formula; symmetry; theory; plasma frequency [eV]; rms electron group velocity at EF [×10⁵ m/s]; electrical resistivity times electron MFP [×10⁻¹⁶ Ω m²]; minimum unscreened plasma frequency [eV]; maximum plasma frequency [eV]; figure of merit ρλ along the optimal transport axis [×10⁻¹⁶ Ω m²]
Mg6Ir5In; Cmmm; DFT-r2SCAN; 4.80; 7.06; 16.3; 3.85; 5.36; 13.7
CrNiPd3; C2/c; DFT-r2SCAN; 2.46; 1.80; 16.8; 1.94; 3.20; 10.9
YbMg2Bi2; P-3m1; r²SCAN+rVV10; 0.40; 1.90; 781; 0.23; 0.46; 636
Ti3NbO8; P2/m; r²SCAN+U; 2.02; 2.23; 31.4; 1.22; 2.88; 17.3